Calculated properties

| formula | space group | system | theory | remark | result |
|---|---|---|---|---|---|
| orthorhombic Ti5Al | Cmmm, no. 65 | - | r²SCAN | - | volume 17.0 Å³/atom |
| Pt2Al3 | P63/mmc | - | LDA | - | volume 16.6 Å³/atom |
| monoclinic BaCaPtO3 | C2/m, no. 12 | - | r²SCAN | - | formation energy -2.24 eV/atom |
| baddeleyite (ZrO2) | - | Y(Zr)-Al(Zr) | HSE06 | the host may rearrange around Al_Zr–Y_Zr(0); shallow levels aren't counted | highest stable charge 0 e |
| 4H-SiC | - | C(i)-Ge(Si) | HSE06 | - | transition level above valence band (-1/-2) 2.84 eV; transition level below conduction band (-1/-2) 0.30 eV |
| orthorhombic Zr2PdPt | Pmn21, no. 31 | - | r²SCAN | - | interband ε2 (3 eV) 11; interband ε2 (5 eV) 10 |
| C4H14Cl2N2OV | C2/c | - | r2SCAN+rVV10 | - | mean Bader charge (N) -1.14 e; mean Bader charge (H) 0.10 e; mean Bader charge (V) 1.93 e; mean Bader charge (C) 0.29 e; mean Bader charge (O) -0.84 e; mean Bader charge (Cl) -0.67 e |
| orthorhombic Ge2N2O | Cmc21, no. 36 | -1.5% uniaxial strain along [100] | HSE06 | - | computed band gap 4.62 eV |
| rhombohedral Cd3Be2Se2Te3 | R3m, no. 160 | - | PET-OMAD-S (machine-learned potential) | - | volume 26.9 Å³/atom |
| cubic AlSb | F-43m, no. 216 | V(Sb) | r2SCAN+rVV10 with HSE06 band edges | further charges may be stable | zero phonon line (electron capture at charge 0) 0.96 eV; relaxation energy (electron capture at charge 0) 0.38 eV; mean phonon energy (electron capture at charge 0) 20 meV; lower bound on the Huang Rhys factor (electron capture at charge 0) 18.8; classical barrier to nonradiative capture (electron capture at charge 0) 0.21 eV; emission peak if radiative (electron capture at charge 0) 0.57 eV |
| Bi6TeO12 | R-3 | F on O's site, site 18f at 0.04 0.2 0.39, in the growth that favours it most | r2SCAN+rVV10 with HSE06 band edges | - | formation energy with Fermi level at valence band top (charge +1) -1.44 eV; formation energy with Fermi level at valence band top (charge -1) 3.15 eV |
| orthorhombic Ca3Ni2Ga3 | Cmcm, no. 63 | - | r²SCAN | - | mean Bader charge (Ca) 1.34 e; mean Bader charge (Ni) -0.95 e; mean Bader charge (Ga) -0.70 e |
| orthorhombic Sc6Rh5Sn | Immm, no. 71 | - | r²SCAN | - | formation energy -0.93 eV/atom |
| monoclinic TaMo3Se4Te4 | Cm, no. 8 | Te(Mo)^× (site 3 of 3), 24-atom cell, from the pure elements | HSE06 | doubtful: it includes the strain energy of another functional's geometry | formation energy 3.64 eV |
| monoclinic ScGaN2 | Cm, no. 8 | +2% uniaxial strain along [010], other dimensions held | rVV10 | - | computed band gap 1.69 eV |
| Ni2Cu2Al | I4/mmm | +1% biaxial strain in the (001) plane | r²SCAN | - | lattice constant a 2.824 Å; lattice constant c 14.23 Å; density 7.941 g/cm³; mean distance to the nearest neighbour 2.438 Å; shortest distance from Al to its first shell of neighbours 2.439 Å; longest distance from Al to its first shell of neighbours 2.439 Å |